First-principles data

compound; symmetry; system; theory; remark; result
spinel CdSc₂Se₄; -; native Sc interstitial (Scᵢ); r²SCAN+rVV10 with HSE06 band edges; further charges may be stable; "number of unpaired spins in charge state +3 0.00; number of unpaired spins in charge state +2 1; number of unpaired spins in charge state +1 0.00"
RbDyS2; R-3m; S vacancy; r²SCAN+rVV10 with HSE06 band edges; further charges may be stable; "number of unpaired spins in charge state +2 0.00; number of unpaired spins in charge state +1 1; number of unpaired spins in charge state 0 0.00"
orthorhombic LiMg₂InSe₄; Pmn2₁; Mg antisite on the In site (Mg_In); r²SCAN+rVV10 with HSE06 band edges; further charges may be stable; "number of unpaired spins in charge state 0 1; number of unpaired spins in charge state -1 0.00"
monoclinic Sr(SCN)₂; C2/c; Sr-site Li (Li_Sr); r²SCAN with HSE06 band edges; further charges may be stable; "number of unpaired spins in charge state 0 1; number of unpaired spins in charge state -1 0.00"
MgO; -; Mg-site Na (Na_Mg); r²SCAN with HSE06 band edges; further charges may be stable; "number of unpaired spins in charge state 0 1; number of unpaired spins in charge state -1 0.00"
hexagonal AcCl₃; P6₃/m; missing Ac atom (v_Ac); r²SCAN+rVV10 with HSE06 band edges; further charges may be stable; "number of unpaired spins in charge state +3 0.00; number of unpaired spins in charge state +2 1; number of unpaired spins in charge state +1 0.00; number of unpaired spins in charge state -1 0.00; number of unpaired spins in charge state -2 1; number of unpaired spins in charge state -3 0.00"
orthorhombic Mg₂AsN₃; Cmc2₁; As-site Si (Si_As); r²SCAN with HSE06 band edges; further charges may be stable; "number of unpaired spins in charge state 0 1; number of unpaired spins in charge state -1 0.00"
orthorhombic ordered Mg₀.₂₅Cd₀.₇₅Te; Amm2; Te antisite on the Cd site (Te_Cd), 2a site at (0, 0, 0.5); r²SCAN+rVV10 with HSE06 band edges; -; "number of unpaired spins in charge state +2 0.00; number of unpaired spins in charge state +1 1; number of unpaired spins in charge state 0 0.00; number of unpaired spins in charge state -1 1; number of unpaired spins in charge state -2 0.00"
monoclinic Ba₂SrWO₆; C2/m; W antisite on the Sr site (W_Sr); r²SCAN with HSE06 band edges; further charges may be stable; "number of unpaired spins in charge state +5 1; number of unpaired spins in charge state +4 0.00; number of unpaired spins in charge state +3 1"
zinc-blende GaAs; F-43m; Pb on Ga's site; r²SCAN with HSE06 band edges; -; "number of unpaired spins in charge state +1 0.00; number of unpaired spins in charge state 0 1"
ZnO; -; Mn interstitial (Mnᵢ); r²SCAN with HSE06 band edges; further charges may be stable; "number of unpaired spins in charge state +4 3; number of unpaired spins in charge state +3 4; number of unpaired spins in charge state +2 5"
RbSn2(PO4)3; R-3; interstitial Rb; r²SCAN with HSE06 band edges; -; "number of unpaired spins in charge state +1 0.00; number of unpaired spins in charge state 0 1"
tetragonal NaLi₂CuBr₄; I4̄2m; Cu-site Mg (Mg_Cu); r²SCAN+rVV10 with HSE06 band edges; further charges may be stable; "number of unpaired spins in charge state +1 0.00; number of unpaired spins in charge state 0 1"
triclinic ordered Hf₀.₂₅Ti₀.₇₅O₂; P1̄; missing Hf atom (v_Hf); r²SCAN with HSE06 band edges; -; "number of unpaired spins in charge state +2 0.00; number of unpaired spins in charge state +1 1; number of unpaired spins in charge state 0 0.00; number of unpaired spins in charge state -1 1; number of unpaired spins in charge state -2 0.00; number of unpaired spins in charge state -4 0.00"
orthorhombic ZnBe₂S₃; Fdd2; S-site N (N_S), Wyckoff site 16b, x = 0.02, y = 0.42, z = 0.62; r²SCAN with HSE06 band edges; -; "number of unpaired spins in charge state +1 0.00; number of unpaired spins in charge state 0 1; number of unpaired spins in charge state -1 0.00"
tetragonal Ga₂SiS; I4̄2d; S antisite on the Ga site (S_Ga); r²SCAN with HSE06 band edges; further charges may be stable; "number of unpaired spins in charge state 0 1; number of unpaired spins in charge state -1 0.00"
Cs₃Bi₂Br₉ perovskite; -; Bi-site Mg (Mg_Bi); r²SCAN+rVV10 with HSE06 band edges; further charges may be stable; "number of unpaired spins in charge state 0 1; number of unpaired spins in charge state -1 0.00"
LiGaSi₂O₆ clinopyroxene; C2/c; O-site N (N_O), 8f site, fractional coordinates 0.11, 0.42, 0.14; r²SCAN with HSE06 band edges; The perfect crystal gains by a distortion that a defect or a carrier set off in another calculation, so it is probably unstable at 0 K, and these numbers are for the undistorted form; "number of unpaired spins in charge state +1 2; number of unpaired spins in charge state 0 1; number of unpaired spins in charge state -1 0.00"
columbite-type ZnV₂O₆; -; vanadium antisite on the Zn site; r²SCAN with HSE06 band edges; further charges may be stable; number of unpaired spins in charge state -3 4
Bi2Te2O5(TeO3)2; P21/c; interstitial Bi; r²SCAN with HSE06 band edges; further charges may be stable; number of unpaired spins in charge state -3 0.00
Mg4ZrN4; P-1; Zr vacancy; r²SCAN with HSE06 band edges; further charges may be stable; "number of unpaired spins in charge state +4 0.00; number of unpaired spins in charge state +2 0.00; number of unpaired spins in charge state +1 1; number of unpaired spins in charge state -3 1; number of unpaired spins in charge state -4 0.00"
MgBeSi2P4; I-4; Si vacancy, site 2d at 0 0.5 0.75; r²SCAN with HSE06 band edges; -; "number of unpaired spins in charge state +2 0.00; number of unpaired spins in charge state +1 1; number of unpaired spins in charge state 0 0.00"
AlN; -; Al-site Mg (Mg_Al); r²SCAN with HSE06 band edges; further charges may be stable; "number of unpaired spins in charge state 0 1; number of unpaired spins in charge state -1 0.00"
SrMg3TiN4; I41/a; Sr on Mg's site, site 16f at 0.02 0.41 0.06; r²SCAN with HSE06 band edges; -; "number of unpaired spins in charge state +1 1; number of unpaired spins in charge state 0 0.00; number of unpaired spins in charge state -1 1"